Simulation summary

## CsBeF₃ (space group Pnma, #62), (001) face
r2SCAN+rVV10 results
surface ionization energy: 7.70 eV

## CdSn₅O₆, atomically thin sheet, isotropic in-plane strain of -0.8%
WC results
remark: doubtful
ionization energy: 4.67 eV

## YSc₃O₆ (space group Ia3̄, #206), (110) face, ScO-terminated, with O and Sc₂O₂ beneath, from the bulk band edges
r2SCAN results
surface ionization energy: 5.84 eV

## YCuSe2 (space group C2/m), (100) surface, ending in Cu over Se, from the bulk band edges
HSE06 results
surface ionization energy: 5.64 eV

## Cd(NH₃)₂B₆O₁₀N₂H₆ (space group Fdd2, #43), (110) face, terminated by H (out of NH₄B₂O₂), with half a plane of O, B, NH₃B₂O₂ (out of NH₄B₂O₂) and H₂O₂ beneath, from the bulk band edges
r2SCAN+rVV10 results
surface ionization energy: 7.02 eV

## BaAlSiH (space group P3m1), (11-20) surface, ending in BaAlSiH over BaAlSiH, from the bulk band edges
r2SCAN results
surface ionization energy: 3.86 eV

## ordered Cd₀.₈Zn₀.₂Te (space group R3m, #160), (112̄0) face
r2SCAN+rVV10 results
surface ionization energy: 5.51 eV

## CaSiP₂ (space group I4̄2d, #122), (101) face, terminated by half a plane of P, with Ca beneath, from the bulk band edges
r2SCAN results
surface ionization energy: 4.22 eV